First-principles data

We ran WC on Li4Co3NiO8 (space group R-3m) and found that its total spin moment is 1.00 μB/formula unit. When trigonal CsHf2As3 (space group P-3m1) is calculated with r2SCAN+rVV10, the total spin moment is 0.00 μB/formula unit. When Nb3Al3C (space group Fd-3m) is calculated with r2SCAN, the total spin moment is 0.00 μB/formula unit. We ran r2SCAN on rhombohedral KPt3RhO8 (space group R-3m) and found that its total spin moment is 0.00 μB/formula unit. When triclinic Na2NiV2O7 (space group P1) is calculated with r2SCAN (remark: another spin order may be lower), the total spin moment is 1.99 μB/formula unit. We ran r2SCAN on TiTa5Mo4 (space group P4/mmm) and found that its total spin moment is 0.00 μB/formula unit. We ran r2SCAN on trigonal In2Ga3N5 (space group P3m1) and found that its total spin moment is 0.00 μB/formula unit. We ran r2SCAN on tetragonal NbGaAlGe (space group I-4m2) and found that its total spin moment is 0.00 μB/formula unit. When triclinic Li6Mg3CrSi2O12 (space group P1) is calculated with r2SCAN+U (remark: the magnetic order is undecided), the total spin moment is 2.00 μB/formula unit. We ran r2SCAN on MnCu3 (space group Pm-3m) and found that its total spin moment is 0.00 μB/formula unit. When hexagonal CsCuF4 (space group P-62m) is calculated with r2SCAN, the total spin moment is 0.00 μB/formula unit. We ran r2SCAN on orthorhombic RbKVO3 (space group Cmcm) and found that its total spin moment is 1.00 μB/formula unit. We ran r2SCAN on VNbSe4 (space group P21/c) (remark: another spin order may be lower) and found that its total spin moment is 1.97 μB/formula unit. We ran r2SCAN on cubic silver trifluoride (space group Fd-3m) and found that its total spin moment is 0.00 μB/formula unit. We ran r2SCAN on trigonal CsNb6S8 (space group P-3) and found that its total spin moment is 0.00 μB/formula unit. When tetragonal Mn4Fe5 (space group I4/mmm) is calculated with r2SCAN, the total spin moment is 2.99 μB/formula unit. We ran HSE06 on scheelite rubidium perrhenate and found that its total spin moment is 0.00 μB/formula unit. When tetragonal Sc2OsB2 (space group P4/mbm) is calculated with r2SCAN, the total spin moment is 0.00 μB/formula unit. We ran r2SCAN+rVV10 on tetragonal ThSiTe (space group P4/nmm) and found that its total spin moment is 0.00 μB/formula unit. We ran r2SCAN on Cs4CaCo3F12 (space group P1) (remark: another spin order may be lower) and found that its total spin moment is 3.0 μB/formula unit. When cubic Sr4Ti3GeO12 (space group Im-3m) is calculated with rev-vdW-DF2, the total spin moment is 0.00 μB/formula unit. When cubic Ta3CoAl2C (space group Fd-3m) is calculated with r2SCAN, the total spin moment is 0.00 μB/formula unit. When red mercuric iodide is calculated with vdW-DF3-opt2, the total spin moment is 0.00 μB/formula unit. We ran rev-vdW-DF2 on Fe3Al2Si3O12 (space group Ia-3d) (remark: in its own antiferromagnetic order) and found that its total spin moment is 0.00 μB/formula unit.